Calculated properties

Formula; Space group; System; measured; Theory; Remark; Result
hexagonal molybdenum phosphide; -; -; -; PBEsol; -; "elastic stiffness c13 167.7 GPa; elastic stiffness c33 517.2 GPa; elastic stiffness c44 183.8 GPa; polycrystalline Poisson's ratio ν (Hill average) 0.246; longitudinal sound speed in the polycrystalline material 7.617 km/s; S-wave velocity of the polycrystalline material 4.422 km/s"
1T-palladium diselenide; -; -; -; r2SCAN+rVV10, from the optical spectrum; -; Drude plasma energy ħω_p 4.51 eV
cubic indium(III) phosphide; F-43m; -1.5% biaxial (001) strain at constant perpendicular cell length; unstrained InP (cubic (-43m), F-43m): band gap = 1.35 eV; PBE0@PBE; -; calculated energy gap 2.14 eV
tetragonal KBiTi2O6; P4mm; -; K0.5Bi0.5TiO3 (alloy, tetragonal, P4mm): density = 5.77 g/cm³ (ceramic, 298 K, X-ray density, powder XRD Rietveld); r²SCAN; -; "ρ 6.15 g/cc; E_coh 5.57 eV atom⁻¹"
TiCrCo2; Fm-3m; -; -; PBE; -; E_f -0.15 eV atom⁻¹
LiPd; P-6m2; -; -; PBEsol; -; line resistivity at 8 nm linewidth and 300 K (square cross-section) 7.8 uOhm cm
cobalt phosphoselenide (CoPSe); Fdd2; -; -; PBEsol; -; volume 14.4 Å³/atom
Tl3SbS3; R3m; -; -; r2SCAN+rVV10; -; "ρ 7.06 g/cc; E_compound − E_competing phases 55 meV/atom; E_coh 3.10 eV atom⁻¹"
CaMg2As2; P-3m1; -; -; PBEsol; -; "softest optical mode frequency at q = 0 (negative if unstable) 110.7 1/cm; mean clamped-ion dielectric constant 9.152; mean κ_lat (T = 300 K) 5.790 W/mK; phonon thermal conductivity κ_ph in the plane normal to c at 300 K 6.035 W/mK; phonon thermal conductivity along the c-axis at 300 K 5.298 W/mK; isotopically pure lattice thermal conductivity κ_pure at 300 K, averaged over x, y and z 5.856 W/mK"
zirconium germanate (ZrGeO4); Cmmm; -; -; r²SCAN; the crystal is unstable; energy released on reaction with ice 0.27 eV per molecule
ScGe2SbTe5; P3m1; -; -; LDA; -; calculated energy gap 0.43 eV
ScInN2; P-4m2; -; -; rSCAN; -; m_e* 0.28 m_e